HSE06 run on ReO3-type F₃Sc, vacant fluorine site finished: (+1/0) donor level above the valence band = 7.23 eV, (+1/0) donor level below the conduction band = 1.57 eV, (0/-1) acceptor level above the valence band = 8.32 eV, (0/-1) acceptor level below the conduction band = 0.48 eV